- monoclinic Ba8PdO2 (space group C2/m): r²SCAN+rVV10 magnetisation 0.014 T, spin polarisation at Fermi level -9 %
- monoclinic CaCrAl11 (space group C2/m): r2SCAN (remark: metallic, and in good metals electrons carry most of the heat) bulk over shear modulus 1.61, longitudinal sound speed 7.05 km/s, transverse sound speed 4.11 km/s, mean sound speed 4.56 km/s, Debye temperature 527 K, minimum lattice thermal conductivity 1.3 W/(m K)
- monoclinic K2TlUTe4 (space group P2/m): r²SCAN+rVV10 mean Bader charge (K) 0.79 e, mean Bader charge (Tl) 0.47 e, mean Bader charge (U) 1.78 e, mean Bader charge (Te) -0.96 e
- triclinic C22H40N14S4 (space group P-1): r²SCAN+rVV10 mean electron mass 15.00 m_e